First-principles data

When a substitutional Zn impurity at the Ga site (Zn_Ga) in GaTeI [#62] is calculated with r²SCAN+rVV10, the RT width of the acceptor PL band is 0.36 eV. We ran r2SCAN on hexagonal ZrO [P-62m] (at 600 K) and found that its size of cubic forces relative to harmonic forces in per cent for classical thermal motion is 18, its percentage of the inverse lifetime of heat-carrying phonons due to four-phonon collisions is 5 and its percentage contribution of tunneling to thermal conductivity is 1. We ran HSE06 on C4H7N3O3 [P21/c] and found that its theoretical minimum direct band gap is 5.31 eV and its theoretical fundamental gap including spin–orbit effects is 5.30 eV. We ran r²SCAN+rVV10 on Cs2WS4 [#62] (at T = 300 K) and found that its grain-interior phonon thermal conductivity parallel to a at 100 nm grain size is 0.34 W/m·K, its lattice contribution to the thermal conductivity along b within one grain of size 100 nm is 0.51 W/m·K and its lattice thermal conductivity κL of an individual 100 nm crystallite along the c axis is 0.32 W/m·K.